Calculated properties

| Crystal | Space group | Functional | Remark | Result |
|---|---|---|---|---|
| LaAgZnAs2 | P3m1 | PBE | - | cell volume V 115.8 Å³; number of atoms in the cell 5; volume per atom 23.15 Å³ |
| Cd2SiGeP4 | I-4 | SevenNet-0 (machine-learned potential) | - | unit cell volume 359.4 Å³; number of atoms in the cell 16 |
| InGaAl2N4 | I-4 | PBEsol | - | cell volume (16 atoms) 188.5 Å³ |
| WMoRu2 | P4/mmm | PBEsol | - | unit cell volume 57.84 Å³; number of formula units Z 1; volume per atom 14.46 Å³ |
| GaSCl | Pca2_1 | PBE | - | unit-cell volume 349.1 Å³; number of formula units Z 4; volume per atom 29.09 Å³ |
| Cu2Sn | Fm-3m | r2SCAN | - | volume of the unit cell 215.2 Å³; number of formula units Z 4 |
| Mg4CoPd2Ag | R-3m | WC | not the ground state | volume of the conventional unit cell (hexagonal axes) 375.5 Å³; number of formula units Z 3 |
| Sr4CdSnP2As2 | Pm | MACE-MPA-0 (machine-learned potential) | - | volume of the conventional unit cell (10 atoms) 304.3 Å³ |
| GeO2 | P2_1/c | r2SCAN | - | unit cell volume 360.1 Å³; number of formula units Z 8 |
| CuAu-I ordered InGaAs2 | - | PBE+D3(BJ) | - | unit cell volume 104.6 Å³; number of formula units Z 1; volume per atom 26.14 Å³ |
| Sc2AlN3 | I4/mmm | SCAN | - | cell volume V (12 atoms) 126.1 Å³ |
| Ba3TaTi2O9 | P4/mmm | PBEsol | - | unit-cell volume (15 atoms) 194.1 Å³ |